Simulation summary

formula  space group  case  method  result
ReNb$_3$Se$_8$  Cm  2D form, layer count 1  PBEsol+DMFT  Sommerfeld coefficient γ 19.60 mJ/(mol K²)
Ga$_2$NiLa$_2$  C2/m  -  r2SCAN  energy above the hull (EAH) 70 meV per atom; cohesion energy 4.21 eV atom⁻¹; total density of states (TDOS) at E$_F$ 0.76 per eV per atom; band value of the electronic specific heat coefficient 9.00 mJ/(mol K²); calculated density 6.59 g cm⁻³
WPtCu  P4/nmm  -  r2SCAN  energy above the hull (EAH) 34 meV per atom; cohesion energy 6.00 eV atom⁻¹; total density of states (TDOS) at E$_F$ 0.41 per eV per atom; band value of the electronic specific heat coefficient 2.91 mJ/(mol K²); calculated density 17.26 g cm⁻³; energy of formation including the spin-orbit interaction -0.140 eV atom⁻¹
Ga$_2$Mn$_2$YC  P4/mmm  -  r2SCAN  energy above the hull (EAH) 8 meV per atom; cohesion energy 4.40 eV atom⁻¹; total density of states (TDOS) at E$_F$ 0.33 per eV per atom; band value of the electronic specific heat coefficient 4.62 mJ/(mol K²); calculated density 6.44 g cm⁻³